Crystal & Symmetry & Theory & Result \\
\hline
CaPt$_2$ZnGa & I$\bar{4}$m2 & r2SCAN & shortest Pt–Ga bond length 2.54 angstrom; shortest Pt–Zn bond length 2.54 angstrom; shortest Ca–Pt bond length 3.15 angstrom \\
FrNi(SeO$_4$)$_2$ & P$\bar{1}$ & r2SCAN+U & shortest Se–O bond length 1.63 angstrom; shortest Ni–O bond length 1.90 angstrom; shortest Fr–O bond length 3.16 angstrom \\
MgPdAuGa & Pmmm & r2SCAN & shortest Mg–Au bond length 2.75 angstrom; shortest Pd–Ga bond length 2.75 angstrom \\
Y4Pd2InGe4 & C2/m & r2SCAN & d$_{NN}$(Ge–Ge) 2.50 angstrom; shortest Pd–Ge bond length 2.55 angstrom; shortest In–Ge bond length 2.90 angstrom; shortest Y–Ge bond length 2.93 angstrom \\
CsTlOsCl$_6$ & C2 & r2SCAN+rVV10 & shortest Os–Cl bond length 2.33 angstrom; shortest Tl–Cl bond length 3.06 angstrom; shortest Cs–Cl bond length 3.37 angstrom \\
SrCa(O$_2$)$_2$ & C2 & r2SCAN & d$_{NN}$(O–O) 1.49 angstrom; shortest Ca–O bond length 2.38 angstrom; shortest Sr–O bond length 2.51 angstrom \\
In$_{4}$AgPdSr$_{2}$ & Amm2 & r2SCAN & shortest Pd–In bond length 2.80 angstrom; shortest Ag–In bond length 2.85 angstrom; shortest Sr–Pd bond length 3.12 angstrom; shortest Sr–Ag bond length 3.18 angstrom \\
Y$_3$Rh$_2$Pt & P4/mmm & r2SCAN & shortest Y–Rh bond length 2.96 angstrom; shortest Y–Pt bond length 3.00 angstrom \\
Ti$_2$I$_3$Cl$_3$ & Pm & r2SCAN+U+rVV10 & shortest Ti–Cl bond length 2.42 angstrom; shortest Ti–I bond length 2.80 angstrom \\
ScTaS$_4$ & C2/m & r2SCAN+rVV10 & shortest Ta–S bond length 2.42 angstrom; shortest Sc–S bond length 2.54 angstrom \\
Cs$_2$CeYSe$_4$ & P$\bar{3}$m1 & r2SCAN+rVV10 & shortest Y–Se bond length 2.91 angstrom; shortest Ce–Se bond length 2.98 angstrom; shortest Cs–Se bond length 3.58 angstrom \\
TaMn$_2$Fe$_5$ & I4/mmm & r2SCAN & d$_{NN}$(Fe–Fe) 2.51 angstrom; d$_{NN}$(Mn–Mn) 2.51 angstrom; shortest Ta–Fe bond length 2.51 angstrom \\